DFT results

| compound | functional | remark | result |
|---|---|---|---|
| amorphous Si0.54B0.23Ca0.18Al0.05O1.68 | r2SCAN+rVV10 | a learned potential made the glass; this method failed its lab check; its conductivities tend to be low | thermal conductivity at 100 K from Allen-Feldman theory 0.395 W/m-K; thermal conductivity at 150 K from Allen-Feldman theory 0.539 W/m-K; thermal conductivity at 200 K from Allen-Feldman theory 0.639 W/m-K; thermal conductivity at 250 K from Allen-Feldman theory 0.711 W/m-K; thermal conductivity at 400 K from Allen-Feldman theory 0.839 W/m-K; thermal conductivity at 500 K from Allen-Feldman theory 0.885 W/m-K |
| amorphous Se-Ge-Te (10 at.% Ge and 10 at.% Te, balance Se) | r2SCAN+rVV10 | a learned potential made the glass; this method failed its lab check; its conductivities tend to be low | thermal conductivity at 600 K from Allen-Feldman theory 0.129 W/m-K |
| amorphous Sn57In20Si14Zn9 oxide | r2SCAN+rVV10 | a learned potential made the glass; this method failed its lab check; its conductivities tend to be low | thermal conductivity at 100 K from Allen-Feldman theory 0.412 W/m-K; thermal conductivity at 150 K from Allen-Feldman theory 0.539 W/m-K; thermal conductivity at 200 K from Allen-Feldman theory 0.625 W/m-K; thermal conductivity at 250 K from Allen-Feldman theory 0.684 W/m-K; thermal conductivity at 400 K from Allen-Feldman theory 0.777 W/m-K; thermal conductivity at 500 K from Allen-Feldman theory 0.805 W/m-K |
| amorphous Ag25Sb14Ge9Te52 | r2SCAN+rVV10 | a learned potential made the glass; this method failed its lab check; its conductivities tend to be low | thermal conductivity at 100 K from Allen-Feldman theory 0.161 W/m-K; thermal conductivity at 150 K from Allen-Feldman theory 0.168 W/m-K; thermal conductivity at 200 K from Allen-Feldman theory 0.171 W/m-K; thermal conductivity at 250 K from Allen-Feldman theory 0.172 W/m-K; thermal conductivity at 400 K from Allen-Feldman theory 0.173 W/m-K; thermal conductivity at 500 K from Allen-Feldman theory 0.173 W/m-K |
| amorphous Si51Ca22B14Al13 oxide | r2SCAN+rVV10 | a learned potential made the glass; this method failed its lab check; its conductivities tend to be low | thermal conductivity at 600 K from Allen-Feldman theory 0.960 W/m-K |
| amorphous Se0.67S0.24Ge0.09 | r2SCAN+rVV10 | a learned potential made the glass; this method failed its lab check; its conductivities tend to be low | thermal conductivity at 600 K from Allen-Feldman theory 0.124 W/m-K |
| amorphous Te0.62As0.25Ge0.07Sb0.06 | r2SCAN+rVV10 | a learned potential made the glass; this method failed its lab check; its conductivities tend to be low | thermal conductivity at 100 K from Allen-Feldman theory 0.128 W/m-K; thermal conductivity at 150 K from Allen-Feldman theory 0.132 W/m-K; thermal conductivity at 200 K from Allen-Feldman theory 0.134 W/m-K; thermal conductivity at 250 K from Allen-Feldman theory 0.135 W/m-K; thermal conductivity at 400 K from Allen-Feldman theory 0.136 W/m-K; thermal conductivity at 500 K from Allen-Feldman theory 0.136 W/m-K |
| amorphous Nb78La22 oxide | r2SCAN+rVV10 | a learned potential made the glass; this method failed its lab check; its conductivities tend to be low | thermal conductivity at 600 K from Allen-Feldman theory 0.860 W/m-K |
| non-crystalline (Al2O3)0.438(ZrO2)0.266(La2O3)0.125(TiO2)0.172 | r2SCAN+rVV10 | a learned potential made the glass; this method failed its lab check; its conductivities tend to be low | thermal conductivity at 100 K from Allen-Feldman theory 0.437 W/m-K; thermal conductivity at 150 K from Allen-Feldman theory 0.650 W/m-K; thermal conductivity at 200 K from Allen-Feldman theory 0.812 W/m-K; thermal conductivity at 250 K from Allen-Feldman theory 0.932 W/m-K; thermal conductivity at 400 K from Allen-Feldman theory 1.13 W/m-K; thermal conductivity at 500 K from Allen-Feldman theory 1.19 W/m-K |
| amorphous hafnium aluminum oxynitride (Hf0.51Al0.49O0.99N0.51) | r2SCAN+rVV10 | a learned potential made the glass; this method failed its lab check; its conductivities tend to be low | thermal conductivity at 600 K from Allen-Feldman theory 1.01 W/m-K |
| amorphous Te0.63S0.23As0.07Ge0.07 | r2SCAN+rVV10 | a learned potential made the glass; the alloy has partly unmixed; this method failed its lab check; its conductivities tend to be low | thermal conductivity at 600 K from Allen-Feldman theory 0.141 W/m-K |
| amorphous Al52Zr20Si19Mg9 oxide | r2SCAN+rVV10 | a learned potential made the glass; this method failed its lab check; its conductivities tend to be low | thermal conductivity at 600 K from Allen-Feldman theory 1.33 W/m-K |